DFT results

C5H4N2O3S2 (P-1), at 1 GPa by rVV10 => hole conductivity effective mass (directional harmonic mean) 1.732 m0
β-strontium monoaluminate (#173), at a temperature of 300 K by r2SCAN => frequency at which the normalised accumulated lattice thermal conductivity reaches 50% 67 1/cm, frequency at which the normalised accumulated lattice thermal conductivity reaches 90% 500 1/cm
CaSnZn₂ (#225) by PET-MAD-S 1.6 (machine-learned potential) => lowest zone-center optical phonon frequency (negative if imaginary) 106.8 1/cm
CoCu₃S₄ (#121) by r2SCAN => real part of the dielectric function at 633 nm -3.4, imaginary permittivity ε″ at 633 nm 8.8
Nb₂Ru₃Sn₂ (#160) by r2SCAN => bulk/shear modulus ratio 2.23, longitudinal acoustic velocity 5.75 km/s, vt 3.05 km/s, average acoustic velocity 3.40 km/s, characteristic Debye temperature Θ 390 K, lower limit of lattice thermal conductivity 0.98 W/(m·K)
Cd₃Gd (#194) by r2SCAN => log-log slope of magnetic moment versus volume 0.04, bulk modulus under hydrostatic loading 60.7 GPa
CaZrO3 (P4/mbm) by r2SCAN (remark: has imaginary modes) => most negative vibrational frequency of the lattice -187 1/cm, phonon cut-off frequency ν_max 829 1/cm, ωLO,max at Γ 805 1/cm
Cu₃O₅W (#12) by r2SCAN+U => net spin moment 0.00 Bohr magnetons per atom
Ag₃Sn(001) [Pmmn] deposited on ZnF₂(100) [P4₂/mnm] by r2SCAN+rVV10 => smallest cross-interface atomic separation 2.57 angstrom, potential step due to the interface dipole -0.32 eV
MgCuAs (P4/nmm) by r2SCAN => rms displacement of Mg along c at 298 K 0.100 angstrom, rms thermal displacement of Mg atoms normal to the c axis at 298 K 0.114 angstrom, rms displacement of Cu along c at 298 K 0.115 angstrom, rms thermal displacement of Cu atoms normal to the c axis at 298 K 0.133 angstrom, rms displacement of As along c at 298 K 0.089 angstrom, rms thermal displacement of As atoms normal to the c axis at 298 K 0.093 angstrom
LaCoPdAs2 (P4/nmm) by r2SCAN => mean interband ε″ (800–2500 nm) 24
MgV6O15 (Cm) by r2SCAN+U => volume per atom 11.7 Å3/atom
Dy₂InPd₂ (#127) by r2SCAN => TCR at 300 K 0.34 % per K, 77 K resistivity 7.3 uOhm cm, lowest 8 nm nanowire resistivity among the three axes at 300 K 37 uOhm cm, current-weighted MFP at 300 K 6.2 nm, transport relaxation time τtr (Drude model, 300 K) 10 fs, Wiedemann–Franz estimate of κe at T = 300 K 21 W/(m·K)
NiPt₂Sc (#123) by SCAN => net spin moment 0.16 Bohr magnetons per atom
I₈Mg₃Os (#186) by HSE06+D3 => volume per atom 30.7 Å3/atom
BaBiFMg (#129), at a temperature of 300 K by r2SCAN+rVV10 => κph 3.7 W/(m·K), κL (isotopically pure) 3.8 W/(m·K), phonon thermal conductivity for a grain size of 100 nm 2.6 W/(m·K), lattice contribution to the thermal diffusivity 2.5 mm²/s, CV/V 1.49 MJ/(m³ K), heat-capacity-weighted anharmonic linewidth (% of frequency) 1.8
AuCuIn₄ (#97) by r2SCAN+rVV10 (remark: doubtful: it includes the strain energy of another functional's geometry) => enthalpy of formation -0.11 eV per atom
Co₄Ir₂MoTa (#38), neutral Ir antisite on the Mo site, 32-atom supercell, elemental reference states by PBEsol => defect formation enthalpy ΔHf 1.13 eV
Rb3K3PuI8 (R-3m) by r2SCAN+U => ΔE_hull 2 meV atom⁻¹, volumetric mass density 3.61 g/cm3
BaF₅Lu (#123) by r2SCAN => lowest zone-center optical phonon frequency (negative if imaginary) 83.88 1/cm, average electronic part of the relative permittivity 2.581, zero-frequency electronic refractive index (directional average) 1.607, extraordinary minus ordinary refractive index -0.026
AgInTeS4 (Imma) by r2SCAN + SOC (remark: The undoped crystal's own electrons and holes change the coefficient by 10 μV/K or more up to 10¹⁸ per cm³ at 600 K and up to 10¹⁹ at 900 K, and the second set's often at heavier doping and lower temperature too. Those values, of which some even have their sign reversed, hang on the gap, and on giving electrons and holes the same relaxation time. r2SCAN usually makes a gap too narrow. HSE06 gives these bands a gap of 1.16 eV) => S_undoped(600 K) -480 uV/K, S_undoped(900 K) -334 uV/K
Ti₃W₅ (#12), neutral vacancy on the W sublattice (next to 2 Ti and 12 W), 24-atom supercell by SOGGA => density of states within about 0.4 eV of the Fermi energy 1.141 states/eV per atom
Ce₃ErEuN₅ (#8) by r2SCAN => volumetric mass density 8.47 g/cm3, decomposition energy ΔEd (compound minus competing phases) 19 meV atom⁻¹, total DOS at the Fermi energy 0.86 per eV per atom
MoNb₂Ta₃ (#11) by r2SCAN => calculated band gap with SOC 0.00 eV